Task: estimate the r2SCAN+SOC result for ScHfRhZn (P4mm).
Answer: cell volume V 70.24 Å³ and number of formula units Z 1

Q: What does DFT (r2SCAN) give for In2O3 (R-3)?
A: The cell volume V (hexagonal axes) is 403.7 Å³ and the number of formula units Z is 6.